{"formula": "VGaAl2", "sg": "I4/mmm", "xc": "DFT-r2SCAN", "electron phonon coupling lambda": 0.04, "three lowest branches share of lambda [%]": 19, "superconducting temperature [K]": 0.00, "superconducting temperature anisotropic [K]": 0.00, "Sommerfeld coefficient with phonon enhancement [mJ/(K² mol of formula units)]": 1.1, "states of both spins at Fermi level [per eV per atom]": 0.11}
{"formula": "TaMoS2Se2", "sg": "P-6m2, hexagonal", "xc": "vdW-DF-cx", "density of states within about 0.4 eV of the Fermi level [states/eV per atom]": 0.453}
{"formula": "rhombohedral Bi2Se3", "sg": "R-3m", "case": "-1.2% uniaxial strain along [11-20]", "xc": "GFN1-xTB (tight binding)", "lowest optical phonon at the zone centre (negative if imaginary) [cm⁻¹]": 46.14}
{"formula": "lutetium tantalate (LuTaO4)", "sg": "I4_1/a, tetragonal", "case": "Lu_Ta", "xc": "r2SCAN with HSE06 band edges", "remark": "further charges may be stable", "unpaired electrons (charge 0)": 0.00, "unpaired electrons (charge -1)": 1, "unpaired electrons (charge -2)": 0.00}
{"formula": "ZnRhSr2N", "sg": "P4/mmm, tetragonal", "xc": "DFT-PBEsol", "volume [Å³ per atom]": 21.4}
{"formula": "Au9Sr3Ge2", "sg": "Pnnm, orthorhombic", "xc": "DFT-r2SCAN", "theoretical band gap with spin-orbit coupling [eV]": 0.00}
{"formula": "WRbCsSe4", "sg": "P2_1/m, monoclinic", "xc": "r2SCAN+rVV10", "field gradient Vzz (Cs) [×10²¹ V/m²]": -2.27, "field gradient's asymmetry (Cs)": 0.86, "quadrupole coupling size (Cs) [MHz]": 0.188, "highest NQR line (Cs) [MHz]": 0.037, "field gradient Vzz (Rb) [×10²¹ V/m²]": 2.53, "field gradient's asymmetry (Rb)": 0.77}
{"formula": "Sr2LiSiO4F", "sg": "P2_1/m, monoclinic", "xc": "DFT-r2SCAN", "electronic permittivity": 2.89, "ionic permittivity": 11.9, "refractive index": 1.70, "birefringence": 0.035, "reflectance below the gap": 0.067, "electronic polarisability [Å³ per formula unit]": 10.4}
{"formula": "Tl2Na2Se3", "sg": "C2/m, monoclinic", "xc": "r2SCAN+rVV10", "theoretical least direct gap with spin-orbit coupling [eV]": 0.73}
{"formula": "Hf4BiAsP2", "sg": "P-6m2", "xc": "DFT-r2SCAN", "colour CIELAB (L*)": 74, "colour CIELAB (a*)": -1, "colour CIELAB (b*)": 0.00, "colour CIELAB (C*)": 1}
{"formula": "MgAuZn2", "sg": "Cmcm", "xc": "DFT-r2SCAN", "states at the Fermi level per eV per atom of its element (Au 5d)": 0.040, "states at the Fermi level per eV per atom of its element (Zn 3d)": 0.005}
{"formula": "Al3Ni3Zr2Hf", "sg": "Amm2, orthorhombic", "xc": "DFT-r2SCAN", "remark": "metallic, and in good metals electrons carry most of the heat", "bulk over shear modulus": 2.06, "longitudinal sound speed [km/s]": 5.86, "transverse sound speed [km/s]": 3.19, "mean sound speed [km/s]": 3.55, "Debye temperature [K]": 423, "minimum lattice thermal conductivity [W/(m K)]": 1.1}